Calculated properties

Compound; Space group; System; Method; Remark; Result; experiment
V2TiS4Se2; No. 156; on the lattice of V2CrS4Se2; rMS-RPBEl; -; magnetization M 0.21 μB per atom; -
Au2AgGe; No. 123; -; r2SCAN meta-GGA; -; "gold 5d occupation number per atom 9.7; Au 5d-band center vs. EF (occupied states) -4.53 eV; silver 4d occupation number per atom 9.8; Ag 4d-band center vs. EF (occupied states) -4.73 eV; germanium 4s occupation number per atom 1.8; Ge 4s-band center vs. EF (occupied states) -7.92 eV"; -
Al(TeO3)F; No. 14; -; r2SCAN meta-GGA; -; "aluminum 3p occupation number per atom 0.6; band center ε_3p − E_VBM of occupied Al states -4.70 eV; tellurium 5s occupation number per atom 1.4; band center ε_5s − E_VBM of occupied Te states -7.80 eV; tellurium 5p occupation number per atom 1.8; band center ε_5p − E_VBM of occupied Te states -4.22 eV"; -
CaNi6Ge4; P-6m2; -; r2SCAN meta-GGA; -; "interband ε2 at 3 eV 11; interband ε2 at 5 eV 10"; -
Ni2CrSnO6; No. 146; -; r2SCAN+U; -; "spontaneous magnetization 0.68 T; spin polarization of the density of states at the Fermi level 100 %"; -
KLiMnBr4; No. 11; -; r2SCAN+U+rVV10; -; "E_above_hull 74 meV/atom; theoretical density 3.41 g/cm3"; -
CdGa4P4S; No. 160; -; PET-OMAD-S (machine-learned potential); -; "lowest zone-centre optic mode frequency (negative when imaginary) 41.74 cm^-1; mean phonon thermal conductivity κph at a temperature of 300 K 21.12 W/m·K; in-plane (⊥ c) lattice thermal conductivity at room temperature 26.20 W/m·K; lattice thermal conductivity parallel to c (300 K) 10.96 W/m·K; isotropic average of the lattice thermal conductivity tensor at room temperature in the absence of isotopic disorder 22.53 W/m·K"; -
ZnGa3ON3; No. 1; -; r2SCAN meta-GGA; -; "elastic constant C11 312 GPa; elastic constant C12 133 GPa; elastic constant C13 93.5 GPa; elastic constant C22 310 GPa; elastic constant C23 94.2 GPa; elastic constant C33 313 GPa"; -
K2WO4; C2/m; holes; r2SCAN with spin–orbit coupling; -; "Seebeck coefficient S at T = 900 K and doping concentration 1e+18 cm⁻³ 799 μV/K; Seebeck coefficient S at T = 900 K and doping concentration 1e+19 cm⁻³ 601 μV/K; Seebeck coefficient S at T = 900 K and doping concentration 1e+20 cm⁻³ 403 μV/K; Seebeck coefficient S at T = 900 K and doping concentration 1e+21 cm⁻³ 211 μV/K"; -
amorphous silicon yttrium oxynitride (Si0.61Y0.39O1.119N0.457); -; -; r2SCAN+rVV10; a learned potential made the glass; "optical dielectric constant 3.51; relative permittivity εr (static) 11.7"; -
Ca8Co; No. 225; -; r2SCAN meta-GGA; -; heat of formation 0.11 eV per atom; -
ordered Sc0.6Ga0.2Al0.2N; No. 107; -; PET-MAD-S 1.6 (machine-learned potential); -; lowest zone-centre optic mode frequency (negative when imaginary) 75.15 cm^-1; -
MgS0.8125Se0.1875/ZnSe0.875Te0.125 on GaAs(110); -; -; HSE06 with spin–orbit coupling; -; "CBM of ZnSe0.875Te0.125 relative to MgS0.8125Se0.1875 -0.487 eV; VBM of MgS0.8125Se0.1875 relative to ZnSe0.875Te0.125 -1.546 eV; calculated Eg(MgS0.8125Se0.1875) 4.115 eV; calculated Eg(ZnSe0.875Te0.125) 2.082 eV"; -
VMo2B4; No. 71; -; r2SCAN meta-GGA; -; bulk modulus B 306 GPa; -
AgCuSn; No. 38; -; DFT (PBEsol); -; "DOS within ~0.2 eV of EF 0.328 states/eV per atom; average Fermi velocity 9.676 10⁵ m/s; Drude plasma energy ħω_p averaged over directions 7.593 eV; direction-averaged resistivity scaling figure of merit (ρ0λ) 9.879 10⁻¹⁶ Ω m²"; -
Ag2Ta4O11; R-3c; F on O's site, site 36f at 0.03 0.28 0.53, in equilibrium with the phases into which the crystal would decompose; r2SCAN with HSE06 band edges; further charges may be stable; ΔHf (EF = E_VBM + Eg/2) 0.54 eV; -
La6PTe3S2; No. 12; -; r2SCAN+rVV10; -; "elastic constant C11 117 GPa; elastic constant C12 36.0 GPa; elastic constant C13 53.6 GPa; elastic constant C22 118 GPa; elastic constant C23 53.8 GPa; elastic constant C33 106 GPa"; -
Zr3Ti; Pmmn; -; r2SCAN meta-GGA; -; "average Bader charge of Zr -0.04 e; average Bader charge of Ti 0.12 e"; -
chalcopyrite CdSnAs2; I-42d; Zr substituting for Sn, 12.5% Zr; HSE06 hybrid DFT; -; "calculated largest spacing between adjacent energy levels near the Fermi level 0.753 eV; calculated occupied-unoccupied gap 0.753 eV"; undoped CdSnAs2 (chalcopyrite, I-42d): band gap 0.26 eV
Na2SnTeO6; R3; -2% uniaxial strain along [0001]; r2SCAN meta-GGA; -; calculated minimum direct band gap 3.464 eV; -
hexagonal gallium nitride; -; lithium at the gallium position next to calcium at the gallium position (LiGa–CaGa); r2SCAN meta-GGA; the host may rearrange around Ca_Ga–Li_Ga(0); metastable acceptor ionization energy (0/-) 0.76 eV; -
YCoSi; P4/nmm; -; DFT-LDA; -; "DOS within ~0.2 eV of EF 0.980 states/eV per atom; max. atomic spin moment ms 0.000 μB"; -
Zr3C2; Fddd; -; r2SCAN meta-GGA; -; volume 15.7 A^3/atom; -
CrMo2Te6; No. 12; -; r2SCAN+rVV10; -; maximum ρλ over the transport axes 70.4 ×10⁻¹⁶ Ω m²; -